{"compound": "Gd3LuAs4", "space_group": "Pm-3m", "method": "r2SCAN meta-GGA", "ρ [g/cc]": 7.90, "formation energy ΔEcp relative to the most competing phases [meV/atom]": 12, "E_coh [eV per atom]": 5.20, "DOS at the Fermi level [per eV per atom]": 0.07}